First-principles data

compound; symmetry; functional; result
TiNb7N8; P2/m; DFT-PBEsol; unit cell volume (16 atoms) 165.6 Å³
GaAl3As2PSb; Pm; DFT-r2SCAN; "unit cell volume 190.4 Å³; number of formula units Z 1"